Calculated properties

Within r²SCAN, intermetallic SrAg2Au3 (P6/mmm, hexagonal) is found to have a resistivity times mean free path along worst axis of 16.2 ×10⁻¹⁶ Ω m².
intermetallic SrHfZn4 (P6/mmm, hexagonal) was studied in r²SCAN, where its resistivity times mean free path along worst axis equals 50.9 ×10⁻¹⁶ Ω m².
Within r2SCAN+rVV10, the barium platinum arsenide Ba3Pt2As4 (C2/m, monoclinic) is found to have a resistivity times mean free path along worst axis of 91.2 ×10⁻¹⁶ Ω m².
Within r²SCAN, intermetallic Ga2AlSn (R-3m, rhombohedral) is found to have a resistivity times mean free path along worst axis of 9.64 ×10⁻¹⁶ Ω m².
Within r²SCAN, intermetallic Mg5Ga4Bi (P4/mmm, tetragonal) is found to have a resistivity times mean free path along worst axis of 12.8 ×10⁻¹⁶ Ω m².
Within r²SCAN, intermetallic IrPtZnAl (P4mm, tetragonal) is found to have a resistivity times mean free path along worst axis of 26.9 ×10⁻¹⁶ Ω m².
ScCoRuSi2 (I-4m2) was studied in r²SCAN, where its resistivity times mean free path along worst axis equals 16.4 ×10⁻¹⁶ Ω m².
Within r2SCAN+rVV10, the barium lanthanum sulfide Ba2LaS3 (C2/m, monoclinic) is found to have a resistivity times mean free path along worst axis of 32.5 ×10⁻¹⁶ Ω m².
LiPu4F10 (P-1) was studied in r2SCAN+U, where its resistivity times mean free path along worst axis equals 132 ×10⁻¹⁶ Ω m² and its spin polarisation of current equals 100 %.
Within r²SCAN, intermetallic SrY2Sn9 (P4/mmm, tetragonal) is found to have a resistivity times mean free path along worst axis of 12.2 ×10⁻¹⁶ Ω m².
Within r²SCAN, the palladium aluminum antimonide Pd12AlSb3 (P4/mmm, tetragonal) is found to have a resistivity times mean free path along worst axis of 30.3 ×10⁻¹⁶ Ω m².
intermetallic Sr2YIn3 (Cmmm, orthorhombic) was studied in r²SCAN, where its resistivity times mean free path along worst axis equals 26.7 ×10⁻¹⁶ Ω m².
intermetallic Li4Hg (I4/m, tetragonal) was studied in r²SCAN, where its resistivity times mean free path along worst axis equals 11.6 ×10⁻¹⁶ Ω m².
intermetallic TaMoCo6 (P-6m2, hexagonal) was studied in r²SCAN, where its resistivity times mean free path along worst axis equals 21.3 ×10⁻¹⁶ Ω m².
BaRhBiSb (Cmcm) was studied in r2SCAN+rVV10, where its resistivity times mean free path along worst axis equals 50.6 ×10⁻¹⁶ Ω m².
Within r2SCAN+rVV10, Cu2VSe4 (P-42m) is found to have a resistivity times mean free path along worst axis of 27.8 ×10⁻¹⁶ Ω m².
Within r²SCAN, intermetallic BaLa3Ru (Amm2, orthorhombic) is found to have a resistivity times mean free path along worst axis of 45.1 ×10⁻¹⁶ Ω m² and a spin polarisation of current of -18 %.
intermetallic Sc2Pd6Al (R-3m, rhombohedral) was studied in r²SCAN, where its resistivity times mean free path along worst axis equals 23.3 ×10⁻¹⁶ Ω m².
Within r²SCAN, intermetallic LaYFe10 (Pmmm, orthorhombic) is found to have a resistivity times mean free path along worst axis of 18.5 ×10⁻¹⁶ Ω m² and a spin polarisation of current of 58 %.
Within r²SCAN, YMgCo (Cmcm) is found to have a resistivity times mean free path along worst axis of 31.1 ×10⁻¹⁶ Ω m².
Within r²SCAN, intermetallic Cu8Ag (I4/mmm, tetragonal) is found to have a resistivity times mean free path along worst axis of 8.20 ×10⁻¹⁶ Ω m².
the scandium titanium manganese silicide Sc2TiMnSi2 (P-4m2, tetragonal) was studied in r²SCAN, where its resistivity times mean free path along worst axis equals 75.7 ×10⁻¹⁶ Ω m² and its spin polarisation of current equals -15 %.
Within r²SCAN, La4Mg3Ir2 (P2/m) is found to have a resistivity times mean free path along worst axis of 40.9 ×10⁻¹⁶ Ω m².
Within r²SCAN, intermetallic CaNiGa (P4/nmm, tetragonal) is found to have a resistivity times mean free path along worst axis of 26.0 ×10⁻¹⁶ Ω m².
the nickel titanium sulfide Ni4TiS4 (I-42m, tetragonal) was studied in r²SCAN, where its resistivity times mean free path along worst axis equals 30.2 ×10⁻¹⁶ Ω m².
intermetallic ZrPt6Zn5 (Cmmm, orthorhombic) was studied in r²SCAN, where its resistivity times mean free path along worst axis equals 38.5 ×10⁻¹⁶ Ω m².
BiTeSe4 (P2/m, monoclinic) was studied in r2SCAN+rVV10, where its resistivity times mean free path along worst axis equals 29.8 ×10⁻¹⁶ Ω m².
Ba5Cu2Ga (I4/mcm) was studied in r²SCAN, where its resistivity times mean free path along worst axis equals 46.9 ×10⁻¹⁶ Ω m² and its spin polarisation of current equals 7 %.
intermetallic Ba3In3Al (C2/m, monoclinic) was studied in r²SCAN, where its resistivity times mean free path along worst axis equals 144 ×10⁻¹⁶ Ω m².
the gold indium antimonide Au3In2Sb2 (C2/m, monoclinic) was studied in r²SCAN, where its resistivity times mean free path along worst axis equals 19.8 ×10⁻¹⁶ Ω m².
intermetallic TiOs3Be8 (P3m1, trigonal) was studied in r²SCAN, where its resistivity times mean free path along worst axis equals 22.2 ×10⁻¹⁶ Ω m².
Within r²SCAN, the barium silver arsenide BaAg3As2 (C2/m, monoclinic) is found to have a resistivity times mean free path along worst axis of 121 ×10⁻¹⁶ Ω m².